With DFT-r2SCAN, we obtain for filled skutterudite Fe4NdP12 a unscreened plasma energy of free electrons of 1.57 eV, a lowest plasmon of 20.45 eV, a sunlight absorbed by an opaque piece of 57 %, a daylight through a 10 nm film of 23 % and a mean interband ε2 from 800 to 2500 nm of 4.5.

Calculations on orthorhombic PtTaSi (Pnma, orthorhombic) with DFT-r2SCAN yield a unscreened plasma energy of free electrons of 3.02 eV, a least unscreened plasma energy over polarisations of 2.90 eV, a lowest plasmon of 21.89 eV, a sunlight absorbed by an opaque piece of 49 %, a daylight through a 10 nm film of 25 % and a width of hyperbolic range of 0.00 eV.

Calculations on tetragonal YSbTe (P4/nmm, tetragonal) with r2SCAN+rVV10 yield a unscreened plasma energy of free electrons of 4.44 eV, a least unscreened plasma energy over polarisations of 0.79 eV, a lowest plasmon of 15.93 eV, a sunlight absorbed by an opaque piece of 51 %, a daylight through a 10 nm film of 49 % and a width of hyperbolic range of 0.71 eV.

With r2SCAN+rVV10, we obtain for rhombohedral PdSr2Si (R3m, rhombohedral) a unscreened plasma energy of free electrons of 3.14 eV, a least unscreened plasma energy over polarisations of 1.03 eV, a lowest plasmon of 3.69 eV, a width of clear window above plasmon of 0.00 eV, a plasmonic quality −ε1/ε2 at 633 nm of 1.1 and a sunlight absorbed by an opaque piece of 41 %.